Computed values

compound & symmetry & system & method & remark & result \\
\hline
AuCsF$_6$ & R$\bar{3}$ & holes & r²SCAN+SOC & The holes are so heavy that they may hop rather than move in bands, which the calculation assumes & 900 K Seebeck coefficient when doped to 1e+18 carriers per cubic centimeter 834 uV/K; 900 K Seebeck coefficient when doped to 1e+19 carriers per cubic centimeter 636 uV/K; 900 K Seebeck coefficient when doped to 1e+20 carriers per cubic centimeter 437 uV/K; 900 K Seebeck coefficient when doped to 1e+21 carriers per cubic centimeter 236 uV/K \\
ordered Ba$_{0.5}$Ca$_{0.5}$RuSi & P4mm & - & r²SCAN & metallic, and in good metals electrons carry most of the heat & bulk-to-shear modulus ratio 1.25; longitudinal elastic wave velocity (v$_l$) 3.85 km/s; sound velocity v$_T$ (shear mode) 2.40 km/s; average sound velocity 2.64 km/s; θ$_{Debye}$ 275 K; minimum phonon thermal conductivity 0.59 W/(m·K) \\
PtTa$_2$Ti & Ama2 & - & r²SCAN & - & bulk modulus K 221 GPa \\
VBiCaO$_5$ & Pbca & - & r²SCAN & - & V$_{zz}$(Ca) -1.21 ×10²¹ V/m²; calcium electric field gradient (EFG) asymmetry parameter 0.26; Ca quadrupolar coupling magnitude 1.19 MHz; highest ν$_{NQR}$(Ca) 0.254 MHz; V$_{zz}$(Bi) -66.1 ×10²¹ V/m²; bismuth electric field gradient (EFG) asymmetry parameter 0.42 \\
Pb$_3$Y$_5$ & P6$_3$/mcm & - & r²SCAN & - & bulk modulus K 62 GPa \\
CaPtAl & P4/nmm & - & PET-MAD-S 1.6 (machine-learned potential) & - & lowest optical phonon frequency at Γ (imaginary shown as negative) 84.69 cm-1 \\
InKTe$_2$ & I4/mcm & - & r²SCAN+rVV10 & - & smallest principal value of the conduction-band effective mass tensor 0.26 m_0; electron effective mass in the heaviest direction 0.33 m_0; conduction-band density of states effective mass 0.30 m_0; energy of the next band above the CBM at the same k-point, relative to the CBM 2.27 eV; minimum energy separation to the next conduction band for states near the CBM 1.93 eV; energy separation between the CBM and the opposite-spin conduction band edge 0.00 eV \\
GaZn$_3$Nb$_2$ & R$\bar{3}$m & - & rMS-RPBEl & - & DOS within ~0.4 eV of E$_F$ 0.431 states/eV per atom \\
Ba$_2$CN$_2$Br$_2$ & C2/m & (010) slab, 4.6 Å thick & TASK & - & valence band maximum below the vacuum level 5.11 eV \\
AuBiCl$_6$ & P$\bar{1}$ & - & r²SCAN & - & r²SCAN energy gap without spin-orbit interaction 1.87 eV \\
Cd$_2$HgTe$_3$ & Cmc2$_1$ & H in an interstitial position, growth conditions giving the lowest defect formation energy & r²SCAN+rVV10 with HSE06 band edges & further charges may be stable & midgap formation energy 1.56 eV \\
Al$_9$Fe$_2$Mg & P6/mmm & - & r²SCAN & - & second-order elastic constant C$_{11}$ 205 GPa; second-order elastic constant C$_{12}$ 54.5 GPa; second-order elastic constant C$_{13}$ 52.6 GPa; second-order elastic constant C$_{33}$ 69.0 GPa; second-order elastic constant C$_{44}$ 72.7 GPa \\